At the rev-vdW-DF2 level, CoGa2 in P4/mmm shows a minimum optical phonon frequency ω_min at the Γ point (imaginary modes negative) of 115.6 1/cm.
According to r²SCAN+rVV10, In2BiAs in I-42d has an elastic modulus c11 of 66.8 GPa, an elastic modulus c12 of 38.0 GPa, an elastic modulus c13 of 38.5 GPa, an elastic modulus c33 of 65.8 GPa, an elastic modulus c44 of 29.8 GPa and an elastic modulus c66 of 28.6 GPa.
At the r²SCAN shifted to the HSE06 gap level, Y₂ReO₅ in No. 87 shows a refractive index in the long-wavelength limit of 2.33, an electronic part of the relative permittivity (εel) of 5.42, a n(589 nm) of 2.54, a long-wavelength refractive-index anisotropy of 0.214, a Δn at 589 nm of 0.188 and an optical absorption edge at 1 μm⁻¹ (direct transitions only) of 2.10 eV.
According to r²SCAN, Tl₂Re₃S₆ in No. 15 has an average Bader volume of Tl of 28.8 Å³, an average Bader volume of Re of 13.4 Å³ and an average Bader volume of S of 24.2 Å³.